{"compound": "ZnO-MgO-In2O3-WO3 glass (18.4 mol% MgO, 15.1 mol% WO3 and 8.1 mol% In2O3, balance ZnO)", "method": "r2SCAN with HSE06's shift", "remark": "a learned potential made the glass", "n(633 nm)": 2.029}
{"compound": "cubic Co2LiSi", "space_group": "Fm-3m, No. 225", "method": "DFT-PBEsol", "C44 [GPa]": 141.0, "Poisson's ratio from the Hill-averaged bulk and shear moduli": 0.227, "aggregate compressional wave velocity VP [km/s]": 7.467, "polycrystalline transverse sound velocity [km/s]": 4.436, "θD^el [K]": 681.9}
{"compound": "monoclinic TiS3 (titanium trisulphide)", "space_group": "P2_1/m, No. 11", "method": "r2SCAN with spin–orbit coupling", "remark": "The undoped crystal's own electrons and holes change the coefficient by 10 μV/K or more up to 10¹⁹ per cm³ at 600 K and up to 10¹⁹ at 900 K, and the second set's often at heavier doping and lower temperature too. Those values hang on the gap, and on giving electrons and holes the same relaxation time. r2SCAN usually makes a gap too narrow. HSE06 gives these bands a gap of 1.08 eV", "lowest principal conductivity over scattering time at 300 K without doping [×10¹⁸ per Ω m s]": 3e-05, "lowest principal conductivity over scattering time at 600 K without doping [×10¹⁸ per Ω m s]": 0.0075, "lowest principal conductivity over scattering time at 900 K without doping [×10¹⁸ per Ω m s]": 0.055}
{"compound": "tetragonal SrAgAuSn2", "space_group": "I-4m2, No. 119", "method": "DFT (r2SCAN)", "Bader partial charge averaged over Sr sites [e]": 1.44, "Bader partial charge averaged over Ag sites [e]": -0.35, "Bader partial charge averaged over Au sites [e]": -0.90, "Bader partial charge averaged over Sn sites [e]": -0.09}
{"compound": "hexagonal AlN(10-10) with a β-TeO3(10-11) overlayer", "method": "r2SCAN+rVV10 with HSE06 band edges", "valence-band edge of TeO3 above that of AlN [eV]": -1.79, "conduction-band edge of TeO3 above that of AlN [eV]": -4.28}
{"compound": "hexagonal ScO (scandium(II) oxide)", "space_group": "P6_3/m, No. 176", "method": "DFT (r2SCAN)", "principal EFG component Vzz at the Sc site [×10²¹ V/m²]": 3.78, "electric field gradient asymmetry η at the scandium nucleus": 0.48, "unsigned quadrupole coupling constant (QCC) of Sc [MHz]": 20.1, "Sc NQR frequency ν_NQR (highest line) [MHz]": 4.20, "principal EFG component Vzz at the O site [×10²¹ V/m²]": 1.25, "electric field gradient asymmetry η at the oxygen nucleus": 0.28}
{"compound": "rhombohedral CaAgTeI", "space_group": "R-3m, No. 166", "method": "DFT (r2SCAN)", "remark": "doubtful: it includes the strain energy of another functional's geometry", "formation energy [eV/atom]": -1.26}
{"compound": "pyrochlore Y2Ti2O7", "space_group": "Fd-3m", "system": "(331) surface", "method": "r2SCAN+rVV10", "γ_surf [J m-2]": 1.52}
{"compound": "hexagonal SiP2O7 (silicon diphosphate)", "space_group": "P6_3/m, No. 176", "system": "substitutional B impurity at the Si site, at the allowed chemical potentials that minimize its formation energy", "method": "r2SCAN with HSE06 band edges", "remark": "further charges may be stable", "defect formation energy of the 0 charge state for EF at the valence band edge [eV]": 4.36, "defect formation energy of the -1 charge state for EF at the valence band edge [eV]": 6.68}
{"compound": "orthorhombic BaSr2RuO5", "space_group": "Immm, No. 71", "method": "DFT (r2SCAN)", "shortest Ru–O bond length [Å]": 1.96, "shortest Sr–O bond length [Å]": 2.47, "shortest Ba–O bond length [Å]": 2.92}
{"compound": "NbNiRuCu", "space_group": "Pmmm", "method": "DFT (r2SCAN)", "elastic modulus c11 [GPa]": 328, "elastic modulus c12 [GPa]": 222, "elastic modulus c13 [GPa]": 172, "elastic modulus c22 [GPa]": 330, "elastic modulus c23 [GPa]": 154, "elastic modulus c33 [GPa]": 322}
{"compound": "orthorhombic LaCuHf2N4", "space_group": "Cmcm, No. 63", "method": "vdW-DF-cx", "remark": "doubtful: it includes the strain energy of another functional's geometry", "formation energy [eV/atom]": -1.69}
{"compound": "GaAs (gallium monoarsenide)", "system": "defect pair of a substitutional Si impurity at the Ga site and a substitutional In impurity at the Ga site", "method": "hybrid DFT (HSE06)", "remark": "shallow levels aren't counted", "only thermodynamically stable charge state [e]": 1}
{"compound": "Ga3AlN2P2", "space_group": "R3m", "method": "PET-OMat-S (machine-learned potential)", "arithmetic mean of the Voigt and Reuss shear moduli [GPa]": 56.89, "E_VRH [GPa]": 143.2, "C11 [GPa]": 168.6, "C12 [GPa]": 51.06, "C13 [GPa]": 58.34, "C33 [GPa]": 227.8}
{"compound": "(001)-oriented orthorhombic Zr3IrS surface", "space_group": "Cmcm, No. 63", "system": "outermost layer S, subsurface Zr and, on the other side, outermost layer Zr, subsurface ZrIr", "method": "DFT (r2SCAN)", "average surface formation energy [J m-2]": 1.74, "mean direction-averaged surface stress (tensile positive) [N/m]": 1.4}
{"compound": "cubic CdS(110) with a tetragonal AgInSe2(110) overlayer", "method": "hybrid DFT (HSE06)", "remark": "not checked against measurements", "valence-band edge of AgInSe2 above that of CdS [eV]": 0.99, "conduction-band edge of AgInSe2 above that of CdS [eV]": -0.23}
{"compound": "rhombohedral Y3IrO6", "space_group": "R-3, No. 148", "system": "conduction-band electrons", "method": "r2SCAN with spin–orbit coupling", "remark": "The electrons are so heavy that they may hop rather than move in bands, which the calculation assumes", "900 K Seebeck coefficient when doped to 1e+18 carriers per cubic centimeter [μV/K]": -829, "900 K Seebeck coefficient when doped to 1e+19 carriers per cubic centimeter [μV/K]": -631, "900 K Seebeck coefficient when doped to 1e+20 carriers per cubic centimeter [μV/K]": -432, "900 K Seebeck coefficient when doped to 1e+21 carriers per cubic centimeter [μV/K]": -232}
{"compound": "monoclinic Mg3Pd2In4", "space_group": "C2/m, No. 12", "method": "DFT (r2SCAN)", "unscreened Drude ħω_p [eV]": 5.89, "minimum principal-axis bare plasma energy ħω_p,min [eV]": 4.77, "energy of the lowest plasmon mode [eV]": 11.92, "LSPR quality factor −ε′/ε″ (λ = 633 nm)": 0.73, "opaque-surface solar absorptance α_sol [%]": 26, "visible light transmittance of a 10 nm film [%]": 21}
{"compound": "monoclinic Ba2CaIn2Bi4", "space_group": "C2/m, No. 12", "method": "r2SCAN+rVV10", "real part of the dielectric constant at a wavelength of 633 nm": 8.9, "imaginary part of the relative permittivity at 633 nm": 15}
{"compound": "Hg3MnO2F6", "space_group": "P-3m1", "method": "r2SCAN+U+rVV10", "atomic volume [Å³/atom]": 15.8}
{"compound": "monoclinic Ta2Ni7", "space_group": "C2/m, No. 12", "method": "DFT (r2SCAN)", "Ta 5d partial density of states at the Fermi level per eV per Ta atom": 0.52, "Ni 3d partial density of states at the Fermi level per eV per Ni atom": 0.53}
{"compound": "cubic Gd3YO6", "space_group": "Ia-3, No. 206", "method": "DFT (r2SCAN)", "net magnetization [μB per atom]": 0.00}
{"compound": "γ-elemental boron", "lab value": "bulk modulus 227 GPa (γ (orthorhombic))", "method": "DFT (r2SCAN)", "pressure derivative of the band gap [meV/GPa]": -3.7, "computed volume deformation potential of the band gap aV [eV]": 0.83, "computed logarithmic volume derivative of the minimum direct bandgap [eV]": 1.19, "inverse volume compressibility [GPa]": 225}
{"compound": "monoclinic CoAg2Sn4", "space_group": "C2/m, No. 12", "system": "in the PdAg2Sn4 lattice", "method": "DFT (r2SCAN)", "computed band gap [eV]": 0.00}